Simulation summary

| formula | symmetry | method | CV at 50 K [J/(mol K)] | CV at 100 K [J/(mol K)] | CV at 200 K [J/(mol K)] | CV at 298 K [J/(mol K)] | CV at 600 K [J/(mol K)] | CV at 1000 K [J/(mol K)] |
|---|---|---|---|---|---|---|---|---|
| Sr₃Al₂P₄ | #58 | r2SCAN+rVV10 | 47.7 | 116.1 | 180.9 | 202.5 | 218.7 | 222.3 |
| KAuO | #139 | r2SCAN meta-GGA | 26.4 | 44.4 | 59.4 | 66.0 | 72.3 | 73.8 |
| LaZrF₇ | #4 | r2SCAN meta-GGA | 54.0 | 113.4 | 171.0 | 194.4 | 216.0 | 221.4 |
| BaC₂O₄·2H₂O | #14 | r2SCAN+rVV10 | 39 | 88 | 140 | 174 | 234 | 270 |